Calculated properties

BaBr2 (P4/n), temperature: 300 / r2SCAN+rVV10 / largest eigenvalue of κ_lat (r2SCAN, phonon BTE, T = 300 K) 0.73 W m-1 K-1 / isotopically pure average lattice thermal conductivity at 300 K (r2SCAN, BTE) 0.67 W m-1 K-1 / four-phonon contribution to the total scattering rate of heat-carrying phonons at 300 K (BTE, r2SCAN) 8 % / phonon mean free path at 50% cumulative lattice thermal conductivity at 300 K (BTE, r2SCAN) 13.0 nm
BiClO2Pb (Cmcm, No. 63), temperature: 300 / r2SCAN / largest eigenvalue of κ_lat (r2SCAN, phonon BTE, T = 300 K) 3.72 W m-1 K-1 / isotopically pure average lattice thermal conductivity at 300 K (r2SCAN, BTE) 2.68 W m-1 K-1 / four-phonon contribution to the total scattering rate of heat-carrying phonons at 300 K (BTE, r2SCAN) 11 % / phonon mean free path at 50% cumulative lattice thermal conductivity at 300 K (BTE, r2SCAN) 12.1 nm
LiNbO6U (P21/c, No. 14) / r2SCAN / largest eigenvalue of κ_lat (r2SCAN, phonon BTE, T = 300 K) 4.10 W m-1 K-1 / phonon mean free path at 50% cumulative lattice thermal conductivity at 300 K (BTE, r2SCAN) 24.4 nm / isotopically pure average lattice thermal conductivity at 300 K (r2SCAN, BTE) 3.32 W m-1 K-1 / four-phonon contribution to the total scattering rate of heat-carrying phonons at 300 K (BTE, r2SCAN) 9 %
AsCdFSr (P4/nmm, No. 129), temperature: 300 / r2SCAN+rVV10 / largest eigenvalue of κ_lat (r2SCAN, phonon BTE, T = 300 K) 3.25 W m-1 K-1 / κ_lat along the lowest-conductivity axis (T = 300 K, r2SCAN+rVV10) 1.95 W m-1 K-1 / κL,max/κL,min (r2SCAN+vdW, 300 K) 1.7 / isotopically pure average lattice thermal conductivity at 300 K (r2SCAN, BTE) 2.82 W m-1 K-1 / r2SCAN+vdW average phonon linewidth-to-frequency ratio at 300 K 2.7 % / wave-like tunneling fraction of the lattice thermal conductivity at 300 K from the Boltzmann transport equation with r2SCAN 4 %
Tb3ONSe2 (C2/m) / r2SCAN / largest eigenvalue of κ_lat (r2SCAN, phonon BTE, T = 300 K) 6.64 W m-1 K-1 / phonon mean free path at 50% cumulative lattice thermal conductivity at 300 K (BTE, r2SCAN) 31.2 nm / isotopically pure average lattice thermal conductivity at 300 K (r2SCAN, BTE) 4.55 W m-1 K-1 / four-phonon contribution to the total scattering rate of heat-carrying phonons at 300 K (BTE, r2SCAN) 11 %
NaNbS2 (P63/mmc, No. 194), temperature: 300 / r2SCAN / largest eigenvalue of κ_lat (r2SCAN, phonon BTE, T = 300 K) 14.79 W m-1 K-1 / minimum over directions of the r2SCAN lattice thermal conductivity (LTC) at 300 K 4.80 W m-1 K-1 / maximum-to-minimum directional phonon thermal conductivity ratio at 300 K from the r²SCAN functional 3.1 / isotopically pure average lattice thermal conductivity at 300 K (r2SCAN, BTE) 11.51 W m-1 K-1 / mean relative phonon linewidth at 300 K (r2SCAN) 1.0 % / wave-like tunneling fraction of the lattice thermal conductivity at 300 K from the Boltzmann transport equation with r2SCAN 2 %
zircon-type LuPO4 (I41/amd), temperature: 300 / r2SCAN / largest eigenvalue of κ_lat (r2SCAN, phonon BTE, T = 300 K) 18.45 W m-1 K-1 / isotopically pure average lattice thermal conductivity at 300 K (r2SCAN, BTE) 15.62 W m-1 K-1 / four-phonon contribution to the total scattering rate of heat-carrying phonons at 300 K (BTE, r2SCAN) 5 % / phonon mean free path at 50% cumulative lattice thermal conductivity at 300 K (BTE, r2SCAN) 83.9 nm
AgF4Na (I4/mcm, No. 140), temperature: 300 / r2SCAN / largest eigenvalue of κ_lat (r2SCAN, phonon BTE, T = 300 K) 1.77 W m-1 K-1 / lattice thermal conductivity along the least conductive direction at 300 K (BTE, r2SCAN) 1.67 W m-1 K-1 / r2SCAN Boltzmann-transport lattice thermal conductivity anisotropy (highest/lowest direction) at 300 K 1.06 / isotopically pure average lattice thermal conductivity at 300 K (r2SCAN, BTE) 1.74 W m-1 K-1 / mean relative phonon linewidth at 300 K (r2SCAN) 4.9 % / wave-like tunneling fraction of the lattice thermal conductivity at 300 K from the Boltzmann transport equation with r2SCAN 17 %
AgCsHg3O4 (P-42m, No. 111), temperature: 300 / r2SCAN / largest eigenvalue of κ_lat (r2SCAN, phonon BTE, T = 300 K) 0.48 W m-1 K-1 / lattice thermal conductivity along the least conductive direction at 300 K (BTE, r2SCAN) 0.40 W m-1 K-1 / r2SCAN Boltzmann-transport lattice thermal conductivity anisotropy (highest/lowest direction) at 300 K 1.20 / isotopically pure average lattice thermal conductivity at 300 K (r2SCAN, BTE) 0.45 W m-1 K-1 / mean relative phonon linewidth at 300 K (r2SCAN) 6.9 % / proportion of the phonon thermal conductivity due to interband tunnelling at 300 K in r2SCAN 45 %
DyThSbO2 (P4/nmm), temperature: 300 / r2SCAN / largest eigenvalue of κ_lat (r2SCAN, phonon BTE, T = 300 K) 8.98 W m-1 K-1 / isotopically pure average lattice thermal conductivity at 300 K (r2SCAN, BTE) 6.90 W m-1 K-1 / four-phonon contribution to the total scattering rate of heat-carrying phonons at 300 K (BTE, r2SCAN) 8 % / phonon mean free path at 50% cumulative lattice thermal conductivity at 300 K (BTE, r2SCAN) 18.6 nm
SrNiF6 (R-3), temperature: 300 / r2SCAN+U / largest eigenvalue of κ_lat (r2SCAN, phonon BTE, T = 300 K) 3.72 W m-1 K-1 / minimum over directions of the r2SCAN lattice thermal conductivity (LTC) at 300 K 2.13 W m-1 K-1 / maximum-to-minimum directional phonon thermal conductivity ratio at 300 K from the r²SCAN functional 1.7 / isotopically pure average lattice thermal conductivity at 300 K (r2SCAN, BTE) 2.67 W m-1 K-1 / mean fractional phonon linewidth at T = 300 K from r²SCAN Boltzmann transport calculations 2.6 % / wave-like tunneling fraction of the lattice thermal conductivity at 300 K from the Boltzmann transport equation with r2SCAN 8 %
BiLiO4Pt2 (P4/nmm, No. 129), temperature: 300 / r2SCAN / largest eigenvalue of κ_lat (r2SCAN, phonon BTE, T = 300 K) 15.14 W m-1 K-1 / lattice thermal conductivity along the least conductive direction at 300 K (BTE, r2SCAN) 6.32 W m-1 K-1 / r2SCAN Boltzmann-transport lattice thermal conductivity anisotropy (highest/lowest direction) at 300 K 2.40 / isotopically pure average lattice thermal conductivity at 300 K (r2SCAN, BTE) 12.32 W m-1 K-1 / mean fractional phonon linewidth at T = 300 K from r²SCAN Boltzmann transport calculations 0.8 % / wave-like tunneling fraction of the lattice thermal conductivity at 300 K from the Boltzmann transport equation with r2SCAN 1 %